Calculated properties

Compound & Symmetry & Theory & Remark & Result \\
\hline
Zr3RhIrAuZn3 & P-6 & r²SCAN & - & unit cell volume (Z = 1) 155.2 Å³; volume per atom 17.24 Å³ \\
NbMoTe$_4$ & Amm2 & BEEF-vdW & - & volume of the unit cell 331.3 Å³; number of atoms in the cell 12 \\
Zn$_3$S$_2$Te & Imm2 & GGA-PBEsol & - & cell volume V 261.8 Å³; number of formula units Z 2; volume per atom 21.82 Å³ \\
GaF$_3$ & Im$\bar{3}$ & r²SCAN & - & unit cell volume (Z = 8) 388.5 Å³ \\
KNa$_2$Tl$_5$Co$_4$W$_4$O$_{20}$ & P1 & r2SCAN+U & - & unit cell volume 596.9 Å³; number of atoms in the cell 36; volume per atom 16.58 Å³ \\
CSiO$_4$ & P$\bar{3}$m1 & GGA-PBE & - & volume of the conventional unit cell (12 atoms) 169.4 Å³ \\
BaSr3Pt4In8 & Cm & SevenNet-l3i5 (machine-learned potential) & - & cell volume V 826.7 Å³; number of formula units Z 2 \\
Ag2CoSn & Pm & SevenNet-0 (machine-learned potential) & doubtful: it relaxed to a cell whose proportions differ from the given one's by over 8% & cell volume (Z = 2) 142.2 Å³ \\
Ba$_2$AuAs & R3m & PET-OMAD-S (machine-learned potential) & - & conventional cell volume (hexagonal axes) 435.8 Å³; number of atoms in the cell 12; volume per atom 36.32 Å³ \\
SbAlPAs & P3m1 & GGA-PBEsol & - & conventional cell volume (Z = 1) 106.9 Å³ \\
Cu2Bi2HfO4Se2 & I4/mmm & GGA-PBEsol & - & cell volume V (22 atoms) 330.4 Å³ \\
IrB$_2$ & C2/m & r²SCAN & - & volume of the unit cell 56.28 Å³; number of formula units Z 2; volume per atom 9.380 Å³ \\
MgZrF$_6$ & P4$_2$/m & r²SCAN & - & unit-cell volume 177.8 Å³; number of atoms in the cell 16 \\
Sc$_4$AlN$_5$ & C2/m & PET-OMAD-S (machine-learned potential) & - & unit-cell volume 212.1 Å³; number of formula units Z 2 \\
HI & P-4 & r2SCAN+rVV10 & - & unit-cell volume (8 atoms) 227.2 Å³ \\
Cs$_2$PdBr$_4$ & P4/mmm & GGA-PBEsol & - & unit cell volume 285.4 Å³; number of atoms in the cell 7; volume per atom 40.77 Å³ \\